Simulation summary

AgSn2Sb3 (P-3m1) | r²SCAN | total spin moment per formula unit 0.00 μB
NaAgMnTe2 (Cm) | N12-SX | total spin moment per formula unit 0.00 μB
NiFe3O6 (nickel iron oxide) (#1) | r2SCAN+U (remark: the magnetic order is undecided) | total spin moment per formula unit 4.0 μB
LaCoN3 (lanthanum cobalt nitride) (#2) | r²SCAN | total spin moment per formula unit 0.00 μB
UCuGa (P63/mmc) | LDA (remark: other calculations of this phase find no net moment) | total spin moment per formula unit 2.32 μB
Li2WN2 (lithium tungsten nitride) (#194) | r²SCAN | total spin moment per formula unit 0.00 μB
CoRh2Se4 (C2/m) | HSE (remark: other calculations of this phase find no net moment) | total spin moment per formula unit 1.08 μB
Na5Cr3O6 (sodium chromium oxide) (#166) | r²SCAN | total spin moment per formula unit 0.00 μB
ReAl3B8 (R-3m) | r²SCAN | total spin moment per formula unit 0.00 μB
rutile CoF2 | r2SCAN+U | total spin moment per formula unit 0.00 μB
intermetallic MnFe3Ni12 (#123) | r²SCAN (remark: another spin order may be lower) | total spin moment per formula unit 21.54 μB
Zr2Zn2Al (I4/mmm) | r²SCAN | total spin moment per formula unit 0.00 μB
Ba2LaCr3O8 (barium lanthanum chromium oxide) (#123) | PBE+U | total spin moment per formula unit 0.00 μB
intermetallic TiFePt2 (#69) | HISS (remark: another spin order may be lower) | total spin moment per formula unit 3.43 μB
intermetallic MnFePt3 (#15) | r²SCAN | total spin moment per formula unit 0.00 μB
Sr3Ag8TiNb3O13 (#85) | r2SCAN+rVV10 | total spin moment per formula unit 0.00 μB
intermetallic Sc4TiIn5 (#123) | LDA | total spin moment per formula unit 0.00 μB
Y4BBr6 (#15) | r2SCAN+rVV10 | total spin moment per formula unit 0.33 μB
intermetallic Ag4Zn3Al2 (#2) | r²SCAN | total spin moment per formula unit 0.00 μB
Mn2NiPtSb2 (R3m) | r²SCAN | total spin moment per formula unit 8.24 μB
Cu2MgS2 (P42/nmc) | HSEsol | total spin moment per formula unit 0.00 μB
Sc3Zr6Hg4B16 (scandium zirconium mercury boride) (#156) | r²SCAN | total spin moment per formula unit 0.00 μB
Ca3Ag2 (R-3) | r²SCAN | total spin moment per formula unit 0.00 μB
Hf2IrGe (Pmmn) | GGA-PBE | total spin moment per formula unit 0.00 μB
LaBi6Se2 (lanthanum bismuth selenide) (#164) | r2SCAN+rVV10 | total spin moment per formula unit 0.00 μB
PbCeTh2O8 (lead cerium thorium oxide) (#123) | r²SCAN | total spin moment per formula unit 0.00 μB
Rb2RuF6 (rubidium ruthenium fluoride) (#164) | vdW-DF-C09 (remark: other calculations of this phase find no net moment) | total spin moment per formula unit 2.00 μB
Cs4SrSn3Se9 (cesium strontium tin selenide) (#146) | GGA-PBE | total spin moment per formula unit 0.00 μB
K40Cu7AsO16Se8 (Imm2) | HSEsol | total spin moment per formula unit 0.00 μB
CeCoZn (P-62m) | GGA-PBE | total spin moment per formula unit 0.00 μB
PrAgO2 (praseodymium silver oxide) (#166) | r2SCAN+rVV10 (remark: 4f moments left out) | total spin moment per formula unit 0.00 μB
SrTa4O11 (strontium tantalum oxide) (#182) | HSE | total spin moment per formula unit 0.00 μB